DFT results

Cd2 Mg1 Te4 Zn1 in #8 was studied in vdW-DF-C09, where its conventional cell volume equals 527.1 Å³ and its number of atoms in the cell equals 16.

Within MACE-MPA-0 (machine-learned potential), NaBiO2 in C2/c is found to have a cell volume V (16 atoms) of 255.3 Å³.

B1 Ge1 Ni4 in #123 was studied in HSE, where its volume of the conventional unit cell (6 atoms) equals 66.78 Å³.

Within GGA-PBEsol, Al1 Ru5 Ti4 in #123 is found to have a cell volume V (Z = 1) of 139.3 Å³.

Ba2 Ni1 O6 V1 in #123 was studied in GGA-PBE, where its cell volume equals 127.9 Å³ and its number of formula units Z equals 1.

Ir2 Si1 in #194 was studied in r²SCAN, where its volume of the conventional unit cell equals 81.96 Å³, its number of atoms in the cell equals 6 and its volume per atom equals 13.66 Å³.

Cr1 Nb5 in #65 was studied in PET-OMAD-S (machine-learned potential), where its unit cell volume equals 198.0 Å³ and its number of atoms in the cell equals 12.

PtAu2In in I-4m2 was studied in SevenNet-0 (machine-learned potential), where its cell volume (8 atoms) equals 144.1 Å³.

C3 Nb1 Ta3 in #8 was studied in r²SCAN, where its unit cell volume equals 174.0 Å³, its number of formula units Z equals 2 and its volume per atom equals 12.43 Å³.

Cr3Si-type V3As was studied in r²SCAN, where its unit cell volume equals 104.1 Å³ and its number of formula units Z equals 2.

sulvanite-type copper tantalum telluride was studied in r2SCAN+rVV10, where its unit cell volume (8 atoms) equals 206.0 Å³.

SrPb4S5 in Immm was studied in r²SCAN, where its unit cell volume (Z = 2) equals 537.7 Å³.

Within r2SCAN+D3(BJ)+SOC, potassium hexafluoroplatinate(V) (KPtF6) in #148 is found to have a unit cell volume (hexagonal axes, Z = 3) of 338.4 Å³.

Cu2 Sb2 Sn1 Sr1 in #164 was studied in r²SCAN, where its conventional cell volume (Z = 1) equals 149.0 Å³ and its volume per atom equals 24.84 Å³.

Within r2SCAN+D4, Ca1 Mg2 Se3 in #71 is found to have a unit cell volume (12 atoms) of 265.4 Å³ and a volume per atom of 22.12 Å³.

AlGeSe in P2/m was studied in HSE06+D3, where its unit cell volume (Z = 4) equals 285.1 Å³.

Within r²SCAN, TaNbAg2 in P4/mmm is found to have a unit cell volume of 69.22 Å³, a number of formula units Z of 1 and a volume per atom of 17.30 Å³.

K3 La3 S3 Se2 Te1 in #8 was studied in r²SCAN, where its unit cell volume (Z = 2) equals 764.3 Å³.

Within TM, Al2 B6 Mg1 in #191 is found to have a unit cell volume (9 atoms) of 76.97 Å³.

Within r²SCAN, FeZn in P4/nmm is found to have a unit-cell volume of 51.16 Å³ and a number of atoms in the cell of 4.

Within GFN1-xTB (tight binding), CuAu-ordered Ga2AsP in #115 is found to have a unit cell volume of 92.71 Å³ and a number of formula units Z of 1.

Ca6RuPt2 in P-62m was studied in r²SCAN, where its unit cell volume equals 228.0 Å³, its number of atoms in the cell equals 9 and its volume per atom equals 25.33 Å³.

Within GGA-PBE, Ti in Im-3m is found to have a unit-cell volume (2 atoms) of 34.53 Å³.

Within EAM (force field), aluminium (Al) in #225 is found to have a cell volume V (4 atoms) of 66.44 Å³ and a volume per atom of 16.61 Å³.

Within DFT-LDA, Cd4TeS3 in P-43m is found to have a cell volume of 211.8 Å³ and a number of atoms in the cell of 8.

TiAgAl2 in R3m was studied in EAM (force field), where its volume of the unit cell (hexagonal axes, Z = 3) equals 205.7 Å³ and its volume per atom equals 17.14 Å³.

Within GGA-PBEsol, α-elemental gallium is found to have a volume of the unit cell (8 atoms) of 152.7 Å³.

Br1 F2 Na1 in #194 was studied in HSE, where its cell volume V (8 atoms) equals 148.7 Å³ and its volume per atom equals 18.59 Å³.

Zn2SiO4 in I-42d was studied in r²SCAN, where its unit cell volume (28 atoms) equals 316.7 Å³.

S4 Sb4 Se4 Si1 in #44 was studied in r²SCAN, where its volume of the unit cell (26 atoms) equals 718.9 Å³.

Ca2 Pd1 Pt2 Sr2 in #160 was studied in HISS+SOC, where its unit-cell volume (hexagonal axes) equals 561.2 Å³ and its number of formula units Z equals 3.

Within HSE, Be1 Cu2 S4 Si1 in #121 is found to have a unit cell volume (16 atoms) of 268.9 Å³ and a volume per atom of 16.81 Å³.